DFT results

formula	symmetry	method	lattice-mismatch strain for the best symmetry-conserving match to a diamond(001) substrate [%]	minimum coincidence cell area on a diamond(001) substrate for lattice mismatch up to 2% [Å²]	lattice mismatch strain with (001) diamond for the best simple match that retains symmetry [%]	misfit strain for the best simple match to diamond(001) [%]
Zr4Ag	I4/mmm, no. 139	r2SCAN meta-GGA	11.1	51	11.1	11.1